- Sr2MnS3 in Pnma: r2SCAN+rVV10 shear modulus 31 GPa, Young's modulus 78 GPa